- SnGeSTe (R3m, No. 160): WC unit cell volume (hexagonal axes) 300.6 Å³, number of atoms in the cell 12, volume per atom 25.05 Å³
- VNiSi (P6₃/mmc, No. 194): HSE06 unit cell volume 70.19 Å³, number of atoms in the cell 6, volume per atom 11.70 Å³
- InAl₂P₂As (Imm2, No. 44): PET-OMat-S (machine-learned potential) unit cell volume 280.4 Å³, number of formula units Z 2
- Li2MgGeSe3S (P1): r²SCAN+SOC unit cell volume 188.0 Å³, number of atoms in the cell 8